DFT results

According to r²SCAN, Zr<sub>3</sub>Pd<sub>4</sub>Sb<sub>4</sub> in I-42m has an ε<sub>inf</sub> of 17.1, an ionic permittivity of 2.89, an index of refraction of 4.13, a n<sub>max</sub> − n<sub>min</sub> of 0.025, a sub-bandgap reflectance of 0.373 and an electronic polarizability α<sub>e</sub> of 50.7 Å³ per formula unit.